First-principles data

crystal & space group & case & method & remark & defect formation energy at mid-gap [eV] \\
\hline
La4Zr3O12 & P1 & Cl on O's site, site 1a at 0.66 0.49 0.18, in the growth that favours it most & r2SCAN with HSE06 band edges & - & 0.44 \\
layered perovskite BaLa2In2O7 & - & barium vacancy, at the allowed chemical potentials that minimize its formation energy & r2SCAN with HSE06 band edges & - & 1.06 \\
CuAu-I In0.5Al0.5As & - & arsenic vacancy, at the allowed chemical potentials that minimize its formation energy & r2SCAN+rVV10 with HSE06 band edges & further charges may be stable & 2.37 \\
BaAl4O7 & Pnma, orthorhombic & hydrogen interstitial, at the allowed chemical potentials that minimize its formation energy & r2SCAN with HSE06 band edges & further charges may be stable & 0.66 \\
Cd4BeSe5 & I-4 & Br on Se's site, site 2c at 0 0.5 0.25, in the growth that favours it most & r2SCAN+rVV10 with HSE06 band edges & - & -0.08 \\
wurtz-stannite Cu2CdSiSe4 & - & chromium-on-copper substitution, at the allowed chemical potentials that minimize its formation energy & r2SCAN with HSE06 band edges & - & 1.50 \\
La3GaO6 & Cmc21, orthorhombic & lanthanum vacancy, Wyckoff site 8b, x = 0.19, y = 0.39, z = 0.04, growth conditions minimizing the defect formation energy & r2SCAN with HSE06 band edges & - & 1.76 \\
Nb2Pd3Se8 & Pbam, orthorhombic & fluorine-on-selenium substitution, Wyckoff site 4h, x = 0.07, y = 0.38, z = 0.5, growth conditions giving the lowest defect formation energy & r2SCAN with HSE06 band edges & - & 1.36 \\
Hf3GeO8 & P-43m, cubic & native germanium interstitial, at the allowed chemical potentials that minimize its formation energy & r2SCAN with HSE06 band edges & - & 6.37 \\
Al4TiO8 & C2/m, monoclinic & silicon-on-aluminum substitution, Wyckoff position 4i (0.46, 0, 0.29), at the chemical potential limit that most favours the defect & r2SCAN with HSE06 band edges & further charges may be stable; Its formation energy is below zero at every Fermi level, so either the crystal takes up this defect in bulk, or a competing phase that would limit it isn't listed & -1.27 \\
Zn2TeSe & I-42d & Te on Se's site, in the growth that favours it most & r2SCAN+rVV10 with HSE06 band edges & - & 0.08 \\
ilmenite-type CaSnO3 & - & lithium-on-calcium substitution, at the allowed chemical potentials that minimize its formation energy & r2SCAN with HSE06 band edges & - & 0.82 \\
ordered Hg0.5Zn0.5S & P-4m2, tetragonal & fluorine-on-sulfur substitution, at the allowed chemical potentials that minimize its formation energy & r2SCAN with HSE06 band edges & - & 0.59 \\
Ca2SnO4 & Pbam, orthorhombic & neodymium-on-calcium substitution, at the allowed chemical potentials that minimize its formation energy & r2SCAN with HSE06 band edges & - & -0.69 \\
BiZn2VO6 & P-1, triclinic & lithium-on-zinc substitution, Wyckoff position 2i (0.28, 0.39, 0.67), at the chemical potential limit that most favours the defect & r2SCAN with HSE06 band edges & - & 0.54 \\
cinnabar HgTe & - & hydrogen interstitial, at the allowed chemical potentials that minimize its formation energy & r2SCAN+rVV10 with HSE06 band edges & - & 1.46 \\
hexagonal RbMgF3 & - & fluorine vacancy, Wyckoff site 6h, x = 0.52, y = 0.04, z = 0.25, growth conditions giving the lowest defect formation energy & r2SCAN with HSE06 band edges & further charges may be stable & -1.31 \\
MgHgSn2P4 & I-4, tetragonal & mercury-on-magnesium antisite defect, at the allowed chemical potentials that minimize its formation energy & r2SCAN+rVV10 with HSE06 band edges & - & 0.16 \\
CuInHfS4 & Imma & In on Hf's site, in the growth that favours it most & r2SCAN with HSE06 band edges & - & 0.23 \\
rock-salt BaSe & Fm-3m & N on Se's site, in the growth that favours it most & r2SCAN+rVV10 with HSE06 band edges & - & 1.81 \\
ZnTe & F-43m & Zr on Zn's site, in the growth that favours it most & r2SCAN+rVV10 with HSE06 band edges & further charges may be stable & 2.16 \\
Ga3Al2P3S3 & Pmm2 & Eu on Ga's site, site 2h at 0.5 0.17 0.49, in the growth that favours it most & r2SCAN with HSE06 band edges & - & 2.89 \\
Ag2BeGeSe4 & I-4, tetragonal & nitrogen-on-selenium substitution, at the allowed chemical potentials that minimize its formation energy & r2SCAN with HSE06 band edges & - & 2.22 \\
Cd2OSe & I-42d, tetragonal & nitrogen-on-oxygen substitution, at the allowed chemical potentials that minimize its formation energy & r2SCAN with HSE06 band edges & - & 2.95 \\